Simulation summary

Calculations on Rh3Bi2Se2 (C2/m) with DFT-r2SCAN yield a C$_{46}$ of -3.1 GPa. Calculations on C5H4BrNO (Pna21) with r²SCAN+rVV10 yield a C$_{11}$ of 66.9 GPa, a C$_{12}$ of 1.5 GPa, a C$_{13}$ of 7.6 GPa, a C$_{22}$ of 26.6 GPa, a C$_{23}$ of 9.1 GPa and a C$_{33}$ of 13.8 GPa. With DFT-r2SCAN, we obtain for Ca$_3$YAs$_3$ (P2$_1$3) a C$_{11}$ of 116 GPa, a C$_{12}$ of 23.9 GPa and a C$_{44}$ of 28.6 GPa. Calculations on Ca$_4$Pd$_3$Si (Pmm2) with DFT-r2SCAN yield a C$_{44}$ of 23.4 GPa, a C$_{55}$ of 25.4 GPa and a C$_{66}$ of 25.9 GPa. With DFT-r2SCAN, we obtain for KScF$_4$ (C2/m) a C$_{44}$ of 16.9 GPa, a C$_{55}$ of 17.8 GPa, a C$_{66}$ of 13.9 GPa, a C$_{15}$ of -1.8 GPa, a C$_{25}$ of 0.3 GPa and a C$_{35}$ of -6.6 GPa. Calculations on C$_{10}$H$_4$I$_2$O$_3$ (P$\bar{1}$) with r²SCAN+rVV10 yield a C$_{11}$ of 17.7 GPa, a C$_{12}$ of 6.7 GPa, a C$_{13}$ of 12.0 GPa, a C$_{22}$ of 29.9 GPa, a C$_{23}$ of 10.5 GPa and a C$_{33}$ of 34.6 GPa. With PBEsol+U, we obtain for MgNiP$_2$O$_7$ (C2) a C$_{11}$ of 229 GPa, a C$_{12}$ of 66.1 GPa, a C$_{13}$ of 94.2 GPa, a C$_{22}$ of 216 GPa, a C$_{23}$ of 118 GPa and a C$_{33}$ of 224 GPa. Calculations on La4N2TeSe2 (C2/m) with r²SCAN+rVV10 yield a C$_{11}$ of 96.0 GPa, a C$_{12}$ of 40.3 GPa, a C$_{13}$ of 34.0 GPa, a C$_{22}$ of 112 GPa, a C$_{23}$ of 17.2 GPa and a C$_{33}$ of 45.8 GPa.